Calculated properties

DFT (PBE) predicts that CrSi in No. 194 has a unit-cell volume (Z = 2) of 69.42 Å³. HSE06 hybrid DFT predicts that InPO4 in No. 82 has a unit cell volume of 217.2 Å³ and a number of formula units Z of 2. r2SCAN meta-GGA gives Ni4SiP in No. 62 a cell volume V (Z = 4) of 262.1 Å³. DFT (PBE) predicts that rock-salt LaAs has a volume of the unit cell of 237.5 Å³ and a number of atoms in the cell of 8.